We ran DD-RSH-CAM on interstitial Ag in zinc-blende GaAs in F-43m and found that its (+/0) CTL below the CBM is 0.00 eV.
We ran r2SCAN with HSE06 band edges on a N_i center in Ba3P6O6N8 in P-3 (remark: further charges may be stable) and found that its (3+/2+) CTL below the CBM is 5.51 eV, its (2+/+) CTL above the VBM is 1.14 eV, its (2+/+) CTL below the CBM is 4.89 eV, its (+/-) CTL above the VBM is 1.82 eV and its (+/-) CTL below the CBM is 4.21 eV.
When Sr on Rb's site in RbOH·H2O in Cmc21 is calculated with r2SCAN with HSE06 band edges, the (+/0) CTL below the CBM is 0.15 eV.
We ran DFT-HSE06 on interstitial Sn in rutile SnO2 in P42/mnm (remark: further charges may be stable) and found that its (+/0) CTL below the CBM is 0.03 eV.
We ran r2SCAN with HSE06 band edges on Tm on Ca's site in Ca2BiGaO6 in P21/c (remark: further charges may be stable; 4f levels left out) and found that its (+/0) CTL below the CBM is 0.02 eV.